{"formula": "orthorhombic NbKB2O6", "sg": "Cmc2_1, #36", "xc": "DFT (r2SCAN)", "calculated band gap [eV]": 4.4}